With MACE-MPA-0 (machine-learned potential), we obtain for Hf<sub>2</sub>ZrO<sub>6</sub> (P-3m1) a volume of the conventional unit cell of 99.60 Å³ and a number of formula units Z of 1.
Calculations on Zn2SeS (P-4m2) with vdW-DF3-opt2 yield a volume of the conventional unit cell of 84.53 Å³ and a number of atoms in the cell of 4.